AM05 gives Cu4NaSe2S2 (P3m1) (remark: doubtful: it includes the strain energy of another functional's geometry) a ΔH_mix relative to NaCu4S4 (P-3m1) and NaCu4Se4 (P-3m1) of 12.69 meV per atom.